Computed values

crystal	symmetry	functional	remark	result
perovskite YGaO3	Pnma	DFT (PBEsol)	-	unit cell volume (Z = 4) 218.5 Å³
BaFe2Se4	I4/m	SevenNet-l3i5 (machine-learned potential)	not the ground state	cell volume V 338.1 Å³; number of formula units Z 2; volume per atom 24.15 Å³
H-phase Ti2AlC	-	DFT (r2SCAN)	-	unit cell volume 110.9 Å³; number of atoms in the cell 8
Rb2LiTiCl6	P-3m1	DFT (r2SCAN)	-	unit cell volume 259.4 Å³; number of atoms in the cell 10
InGaTe2	P3m1, trigonal	rev-vdW-DF2	-	unit-cell volume (16 atoms) 535.0 Å³; volume per atom 33.44 Å³
CaCuBi	P-62m, hexagonal	r²SCAN+D3(BJ)-ATM	-	unit cell volume 208.5 Å³; number of atoms in the cell 9; volume per atom 23.17 Å³
Hf2ZrNbN4	Pmmm, orthorhombic	hybrid DFT (HSE06)	-	unit cell volume (8 atoms) 91.02 Å³; volume per atom 11.38 Å³
LiZr2Ta3N6	P6_3/mcm, hexagonal	DFT (r2SCAN)	-	unit cell volume 257.5 Å³; number of formula units Z 2
Rh	Fm-3m	PBE+rVV10L	-	conventional cell volume 55.54 Å³; number of atoms in the cell 4
In4Bi3Sb	P-43m, cubic	r²SCAN+rVV10	-	unit-cell volume 296.2 Å³; number of formula units Z 1; volume per atom 37.02 Å³
C6H6INO	P2_1, monoclinic	HSE06+D3	-	cell volume V (30 atoms) 351.5 Å³
MgHg4Te5	I-4, tetragonal	DFT (r2SCAN)	-	volume of the unit cell 702.6 Å³; number of formula units Z 2
CsBrCl2	R-3m, rhombohedral	vdW-DF-cx	-	volume of the unit cell (hexagonal axes) 389.2 Å³; number of formula units Z 3; volume per atom 32.43 Å³
Ag2RhIrS4	P-3m1, trigonal	hybrid DFT (HSE06)	-	unit-cell volume (Z = 1) 156.0 Å³; volume per atom 19.50 Å³
In4GaAsSb4	R-3m, rhombohedral	PET-OMat-S (machine-learned potential)	-	conventional cell volume (hexagonal axes, 30 atoms) 806.8 Å³
HgTa2S4	P1	r²SCAN+rVV10	-	unit cell volume 1029 Å³; number of atoms in the cell 49
NbZrSiO6	P3m1	MACE-MPA-0 (machine-learned potential)	-	unit cell volume (9 atoms) 90.58 Å³
TiNbRu3Al	Amm2	HSE12s	-	cell volume (Z = 2) 171.1 Å³
Cu2ZnSnSe4	P-42m, tetragonal	DFT (PBEsol)	-	unit-cell volume 181.3 Å³; number of atoms in the cell 8; volume per atom 22.66 Å³
DyCoGe	Pnma	DFT (r2SCAN)	-	unit cell volume (Z = 4) 211.8 Å³
PaPtGe	Pnma	DFT (r2SCAN)	-	cell volume V 237.5 Å³; number of atoms in the cell 12
MgZnO2	F-43m, cubic	rigid-ion Morse (force field)	-	unit cell volume (64 atoms) 760.3 Å³; volume per atom 11.88 Å³
Ba2Mg5Ag3	Ibam	DFT (r2SCAN)	-	unit cell volume 1124 Å³; number of formula units Z 4
AgScSe2	R-3m, rhombohedral	optB88-vdW	-	unit cell volume (hexagonal axes, 12 atoms) 317.4 Å³